DFT results

Q: What does MS-PBEl give for PbSnTe2 (space group P4/mmm, No. 123)?
A: The volume of the conventional unit cell (Z = 1) is 132.7 Å³.

Task: estimate the r2SCAN+U result for Li5Ni2Fe5O12 (space group C2, No. 5).
Answer: cell volume (48 atoms) 431.5 Å³ and volume per atom 8.990 Å³

Q: What does r²SCAN give for Ti3HSiO (space group Cmcm, No. 63)?
A: The cell volume is 266.6 Å³ and the number of atoms in the cell is 24.

Task: estimate the r²SCAN result for Y2Ge3N6 (space group Fdd2, No. 43).
Answer: unit cell volume (88 atoms) 1216 Å³

Q: What does r²SCAN give for ScSbO4 (space group C2/m, No. 12)?
A: The volume of the unit cell (24 atoms) is 329.1 Å³.

Task: estimate the r²SCAN result for CaPdSb (space group F-43m, No. 216).
Answer: volume of the unit cell (Z = 4) 290.3 Å³ and volume per atom 24.19 Å³

Task: estimate the SevenNet-l3i5+D3(BJ) (machine-learned potential) result for Li5CuO4 (space group C2/m, No. 12).
Answer: unit cell volume 186.6 Å³ and number of atoms in the cell 20

Task: estimate the r²SCAN result for RhSnTe (space group Pbca, No. 61).
Answer: unit cell volume 534.5 Å³ and number of formula units Z 8